First-principles data

- monoclinic zirconium dioxide (P2₁/c), defect pair of a La dopant on a Zr site and a N dopant on an O site: HSE06 metastable transition level above valence band (-1/-2) 2.05 eV, metastable transition level below conduction band (-1/-2) 3.16 eV
- hexagonal Ti₅P₃O (P6₃/mcm): r2SCAN mean Bader basin volume (Ti) 9.5 Å³, mean Bader basin volume (P) 19.4 Å³, mean Bader basin volume (O) 9.8 Å³